crystal & system & functional & formation energy E$_{f}$ of the defect with charge -2 for a Fermi level at the top of the valence band [eV] & formation energy E$_{f}$ of the defect with charge -4 for a Fermi level at the top of the valence band [eV] \\
\hline
hexagonal MoSi$_{2}$ & point defect C$_\text{Si}$, at the chemical potential limit most favorable to the defect & r²SCAN with HSE06 band edges & 4.13 & 5.08 \\